Simulation summary

Compound & Symmetry & System & Method & Result \\
\hline
Bi$_{2}$OS$_{2}$ & Cmc2$_{1}$, #36 & - & DFT-r2SCAN & vibrational contribution to the entropy at 50 K 30.0 J/(mol K); vibrational contribution to the entropy at 100 K 71.0 J/(mol K); vibrational contribution to the entropy at 200 K 135.0 J/(mol K); vibrational contribution to the entropy at 298 K 179.0 J/(mol K); vibrational contribution to the entropy at 600 K 262.5 J/(mol K); vibrational contribution to the entropy at 1000 K 325.5 J/(mol K) \\
NbCoMo$_{4}$ & Cmmm, #65 & same cell size and shape as NbWMo$_{4}$ & PBEsol+DMFT & Sommerfeld constant 39.594 mJ/(mol K²) \\
HfNb3O8 & R-3m & - & PBEsol+DMFT & Sommerfeld constant 54.16 mJ/(mol K²) \\
scheelite ScVO$_{4}$ & - & - & DFT-r2SCAN & vibrational contribution to the entropy at 50 K 3.6 J/(mol K); vibrational contribution to the entropy at 100 K 19.2 J/(mol K); vibrational contribution to the entropy at 200 K 62.4 J/(mol K); vibrational contribution to the entropy at 298 K 100.8 J/(mol K); vibrational contribution to the entropy at 600 K 187.8 J/(mol K); vibrational contribution to the entropy at 1000 K 259.8 J/(mol K) \\
TlEuS$_{2}$ & R$\bar{3}$m, #166 & - & r2SCAN+rVV10 & distance to the convex hull 34 meV atom⁻¹; energy of cohesion 4.16 eV atom⁻¹; density of states at the Fermi level 0.65 per eV per atom; bare Sommerfeld coefficient 6.16 mJ/(mol K²); density ρ 6.58 g/cm³; energy of formation including the spin-orbit interaction -1.415 eV atom⁻¹ \\
InGa$_{3}$P$_{2}$As$_{2}$ & P$\bar{4}$m2, #115 & - & DFT-r2SCAN & lowest q = 0 optical phonon frequency ν$_{opt}$ (minus sign if imaginary) 54.09 cm-1; average linear CTE at 300 K 5.680 ×10⁻⁶ K⁻¹; average Grüneisen parameter at 300 K 0.767; Cp (300 K) 182.24 J/(mol K); absolute entropy at 298.15 K 243.60 J/(mol K) \\
MnWP$_{2}$ & P6$_{3}$/mmc, #194 & - & PBEsol+DMFT & Sommerfeld constant 38.612 mJ/(mol K²) \\
Ba$_{3}$Pd$_{2}$ & R$\bar{3}$c, #167 & - & DFT-r2SCAN & distance to the convex hull 41 meV atom⁻¹; energy of cohesion 3.33 eV atom⁻¹; density of states at the Fermi level 0.51 per eV per atom; bare Sommerfeld coefficient 5.95 mJ/(mol K²); density ρ 5.18 g/cm³ \\